DFT results

| Formula | Symmetry | Case | Functional | Average electron effective mass [m₀] |
|---|---|---|---|---|
| KCuNpS₃ | Cmcm | - | r²SCAN | 3.80 |
| YGaO₃ | C2/c | - | r²SCAN | 0.44 |
| SrNiP₂O₇ | P2₁/c | - | r2SCAN+U | 9.70 |
| FrPtAtO₆ | P312 | - | r²SCAN | 2.90 |
| Ba₄Sb₂O | P2₁/m | - | r2SCAN+rVV10 | 0.55 |
| BeCd₄Se₅ | I4̄ | - | r²SCAN | 0.13 |
| Cu₂TeSeS₂ | Cmc2₁ | - | r²SCAN | 0.83 |
| KInS₂ | C2/c | - | r2SCAN+rVV10 | 0.32 |
| Ca₃In₂O₆ | I4/mmm | - | r²SCAN | 0.33 |
| C₅H₅FIN | P2₁/m | external pressure of 1.5 GPa | HSE06+D3 | 1.56 |
| Ga3AlSe2S2 | P3m1 | - | mTASK | 0.57 |
| Cs2Te3 | Cmc21 | - | r2SCAN+rVV10 | 0.44 |
| PdPtSn2S8 | P-1 | - | rev-vdW-DF2 | 0.59 |
| La₂LuSbO₇ | Imma | - | r²SCAN | 0.53 |
| In₆TeO₁₂ | R3̄ | - | HSE06 with spin-orbit coupling where it matters, over all directions | 0.23 |
| C₆H₅FN₂O | P2₁/c | - | r2SCAN+rVV10 | 4.50 |
| C₆H₁₁N₇O₄ | P1̄ | - | r2SCAN+rVV10 | 4.30 |
| barium tin hydroxide (BaSn(OH)₆) | P2₁/c | - | r²SCAN | 0.48 |
| Mg₂GaAl₃O₈ | R3m | under biaxial strain of -1.2% in the (101̄0) plane | r²SCAN | 0.38 |
| C₄H₁₄GaN | Pnma | - | r2SCAN+rVV10 | 0.93 |
| SbCl₂F₅ | P1̄ | - | r2SCAN+rVV10 | 1.50 |
| Cd3Be2Se4Te | Imm2 | - | GGA-PBEsol | 0.12 |
| Tl₂Np₂ZrSe₆ | C2/m | - | r2SCAN+rVV10 | 0.50 |
| Li₂BeSiSe₄ | I4̄ | - | r²SCAN | 0.43 |